First-principles data

formula  space group  functional  result
Ti4SiN3  P63/mmc  r2SCAN meta-GGA  unit cell volume 174.1 Å³; number of atoms in the cell 16
TaSbSe5  I4mm  GGA-PBE  volume of the conventional unit cell 657.5 Å³; number of formula units Z 2
BiY2S  R-3m  r2SCAN+rVV10  volume of the unit cell (hexagonal axes, Z = 3) 308.5 Å³
AgCuMg2Cs2Se4  C2/m  WC  unit-cell volume 567.2 Å³; number of atoms in the cell 20
NbS3  P21/m  r2SCAN+D4  cell volume 154.0 Å³; number of formula units Z 2
InAlZnS2Te2  C2  PBEsol+D3(BJ)  cell volume V 362.2 Å³; number of formula units Z 2
InKCl4  I41/a  r2SCAN+rVV10  unit-cell volume 694.0 Å³; number of atoms in the cell 24; volume per atom 28.92 Å³
VULiO6  P-1  r2SCAN meta-GGA  volume of the conventional unit cell (Z = 2) 288.4 Å³
Au5Cu  P4/mmm  GGA-PBEsol  volume of the conventional unit cell 96.48 Å³; number of atoms in the cell 6; volume per atom 16.08 Å³
YIrSe3  Pnma  r2SCAN meta-GGA  unit cell volume 420.4 Å³; number of formula units Z 4
NaVCl3  R-3  r2SCAN+U  conventional cell volume (hexagonal axes) 681.0 Å³; number of atoms in the cell 30
NbAg3S3Se  R3m  r2SCANh+SOC  unit-cell volume (hexagonal axes) 681.3 Å³; number of formula units Z 3
Ta2AgLiO6  I4/mmm  r2SCAN meta-GGA  unit-cell volume (Z = 4) 457.6 Å³
AgCaOF  P4/nmm  GGA-PBE  conventional cell volume 116.0 Å³; number of atoms in the cell 8; volume per atom 14.50 Å³
ordered PbS0.75Se0.25  R-3m  PET-MAD-S 1.6 (machine-learned potential)  cell volume V (hexagonal axes, 24 atoms) 658.9 Å³; volume per atom 27.45 Å³
Cu7Ag  P-6m2  SevenNet-0 (machine-learned potential)  volume of the unit cell 112.1 Å³; number of atoms in the cell 8